First-principles data

crystal  space group  theory  result
monoclinic Hf2NiP  P21/m  HSE  unit cell volume 129.0 Å³; number of atoms in the cell 8
monoclinic hexaindium heptasulfide (In6S7)  P21/m  revPBE  unit cell volume 652.1 Å³; number of atoms in the cell 26
rhombohedral Ca4N2BrI  R-3m  r²SCAN  unit cell volume (hexagonal axes) 517.3 Å³; number of formula units Z 3
monoclinic Ta4CuAg3Al4  P2/m  HSEsol  unit cell volume 185.9 Å³; number of formula units Z 1
monoclinic In3AlN2As2  C2  r²SCAN  unit cell volume 311.3 Å³; number of formula units Z 2
tetragonal CaSnTe2  P4/mmm  HISS  unit cell volume 129.5 Å³; number of atoms in the cell 4; volume per atom 32.38 Å³
tetragonal Al2PAs  P-4m2  GFN1-xTB (tight binding)  unit cell volume 85.79 Å³; number of atoms in the cell 4; volume per atom 21.45 Å³
orthorhombic FrCeZnSe3  Cmcm  r2SCAN+rVV10  unit cell volume 776.4 Å³; number of formula units Z 4
Zn2Hg3S2Te3  Cm  r²SCAN  unit cell volume (20 atoms) 569.0 Å³
tetragonal KScTi2O6  P4/mmm  MACE-MPA-0 (machine-learned potential)  unit cell volume 115.8 Å³; number of atoms in the cell 10
tetragonal CdZn2S2Se  I-4m2  Stillinger-Weber (force field)  unit cell volume (Z = 2) 270.6 Å³
orthorhombic AgHg2InTe2Se2  Fmm2  r²SCAN  unit cell volume 1015 Å³; number of atoms in the cell 32